Task: estimate the r2SCAN shifted to the HSE06 gap result for Be₂HP [Pm].
Answer: direct absorption onset at α = 1 μm⁻¹ 3.76 eV, theoretical absorption onset relative to the band gap 0.70 eV, direct absorption onset at α = 10 μm⁻¹ 4.32 eV, direct absorption coefficient at 589 nm 0.00 per μm and ideal PCE at 0.5 μm absorber thickness (direct transitions only) 1.0 %

Q: What does r2SCAN+U shifted to the HSE06 gap give for Ge₂O₇V₂ [C2/c]?
A: The refractive index n (λ → ∞) is 1.85, the electronic contribution to the dielectric constant is 3.41, the index of refraction at 589 nm is 1.88, the long-wavelength Δn is 0.066, the birefringence (λ = 589 nm) is 0.074 and the Abbe number V_d is 28.

Q: What does PBE0 give for Ge on Zr's site next to N on O's site in monoclinic ZrO2 [P21/c] (remark: the host may rearrange around Ge_Zr–N_O(+7); Ge_Zr–N_O(+7) may not be converged; Ge_Zr–N_O(+5) has rearranged away from the named sites)?
A: The (5+/7+) CTL above the VBM is 0.77 eV.

Task: estimate the r2SCAN+rVV10 result for the C₈H₉CoNO₆ (100) surface [P1̄] (terminated by H (out of CH), with O, H, H, O, H, HN, O, CoH, C (out of CH) and HO beneath).
Answer: E_CBM − E_SS (lowest unoccupied surface state) 0.13 eV and isotropic part of the surface stress tensor (positive for tension) 0.0 N/m

Q: What does LAK give for Ge₂HfTaV₂ [P4mm]?
A: The DOS within ~0.2 eV of E_F is 0.352 states/eV per atom.

Task: estimate the r2SCAN+rVV10 shifted to the HSE06 gap result for C₁₂H₂₈N₆NiS₂ [P1̄].
Answer: direct absorption onset at α = 1 μm⁻¹ 4.89 eV, theoretical absorption onset relative to the band gap 0.31 eV, direct absorption onset at α = 10 μm⁻¹ 6.08 eV, direct absorption coefficient at 589 nm 0.00 per μm and ideal PCE at 0.5 μm absorber thickness (direct transitions only) 0.0 %

Task: estimate the r2SCAN+rVV10 result for La₄SbSeTe₂ [P2/m].
Answer: formation energy per atom -1.88 eV/atom

Q: What does r²SCAN give for AlBaSn₂ [Cmcm]?
A: The free-carrier plasma energy without interband screening is 4.55 eV, the lowest bare plasma energy over all polarisations is 1.17 eV, the lowest bulk plasmon energy is 11.21 eV, the solar-weighted absorptance of an optically thick sample is 42 %, the daylight transmittance of a 10 nm film is 22 % and the spectral width of the indefinite-permittivity range is 0.55 eV.